Q: What does r²SCAN+rVV10 give for K3TaSeS3 (space group R3c)?
A: The max. k_t² is 10.4 %, the e33,max is 0.41 C/m², the largest thin-film transverse piezoelectric coefficient e31,f is 0.45 C/m², the max. harvester FoM e31,f²/ε is 2.9 GPa, the hydrostatic piezoelectric strain constant is 1.4 pC/N and the maximum thickness-shear mode (TSM) coupling k² is 17.8 %.